First-principles data

AlSbB<sub>2</sub>O<sub>6</sub> (R-3, #148) by rev-vdW-DF2 => density 4.41 g/cm³, energy above competing phases 38 meV/atom